compound & method & remark & glass-limit thermal conductivity at 300 K from Cahill's formula [W/(m K)] & glass-limit thermal conductivity from Cahill's formula for T ≫ Θ$_D$ [W/(m K)] & longitudinal sound velocity v$_l$ [km s⁻¹] & shear sound velocity [km s⁻¹] \\
\hline
amorphous Hf53Al39Ti8 oxide & r²SCAN+rVV10 & a learned potential made the glass & 1.1 & 1.2 & 5.52 & 2.90 \\